Crystal  Space group  Case  Method  Wavenumber below which vibrational modes carry 50% of the heat current [cm⁻¹]  Wavenumber below which vibrational modes carry 90% of the heat current [cm⁻¹]
Al4Cr2O9  #165  at 600 K  r²SCAN+U  120  305
RbLaSe2  R-3m  at 300 K  r²SCAN+rVV10  53  107
Cs2Cd(SeO3)2  #166  at 300 K  DFT (r2SCAN)  36  179
Rb3VO(CO3)(O2)2  #8  at 300 K  DFT (r2SCAN)  33  78